Calculated properties

According to DFT-r2SCAN, BaSr5Ca6 intermetallic [C2/m] has a net spin moment of 0.00 Bohr magnetons per atom. At the DFT-PBEsol level, Nb3Ga intermetallic [Cmcm] shows a net spin moment of 0.00 Bohr magnetons per atom. At the r2SCANh level, magnesium carbodiimide (MgCN2) [R-3m] shows a net spin moment of 0.00 Bohr magnetons per atom. According to DFT-r2SCAN, BaAs2O6 [C2/c] has a net spin moment of 0.00 Bohr magnetons per atom. At the DFT-r2SCAN level, Sr8CaCu4Re3O24 [Pm-3m] shows a net spin moment of 0.03 Bohr magnetons per atom. At the r2SCAN+rVV10 level, Bi2ClF5 [P21/m] shows a net spin moment of 0.00 Bohr magnetons per atom. At the HSE06+D3 level, Er2SeS2 [Immm] (remark: 4f moments left out) shows a net spin moment of 0.00 Bohr magnetons per atom. At the DFT-r2SCAN level, Y4PtAl3 intermetallic [Pmm2] shows a net spin moment of 0.05 Bohr magnetons per atom. At the DFT-r2SCAN level, CaCoNi2 [R-3m] shows a net spin moment of 0.65 Bohr magnetons per atom. At the BLYP level, GdCd4O(BO3)3 [Cm] (remark: in its own antiferromagnetic order) shows a net spin moment of 0.00 Bohr magnetons per atom. According to DFT-r2SCAN, C49 titanium disilicide [Cmcm] has a net spin moment of 0.00 Bohr magnetons per atom. At the DFT-r2SCAN level, titanium chromium oxide (Ti3CrO) [Pm-3m] shows a net spin moment of 0.44 Bohr magnetons per atom. At the DFT-r2SCAN level, Y4Fe3Ga16 intermetallic [P4/mmm] shows a net spin moment of 0.00 Bohr magnetons per atom. At the DFT-r2SCAN level, manganese(II) borohydride (Mn(BH4)2) [P-4n2] shows a net spin moment of 0.00 Bohr magnetons per atom. At the DFT-r2SCAN level, lithium magnesium nitride (Li2Mg5N4) [I-42m] shows a net spin moment of 0.00 Bohr magnetons per atom. At the DFT-r2SCAN level, barium magnesium oxide (BaMgO2) [R-3m] shows a net spin moment of 0.00 Bohr magnetons per atom.